Task: estimate the r²SCAN result for the interface between hafnium dihydride and 6H-SiC(000-1).
Answer: specific interfacial energy 2.03 J/m²

Task: estimate the r²SCAN result for the interface between dinickel silicide and silicon(110), with segregated W.
Answer: specific interfacial energy 1.14 J/m²

Q: What does r²SCAN give for the interface between niobium dihydride and silicon(111)?
A: The specific interfacial energy is 0.87 J/m².

Task: estimate the r²SCAN result for the interface between cobalt disilicide and silicon(001), with segregated Hf.
Answer: specific interfacial energy 0.94 J/m²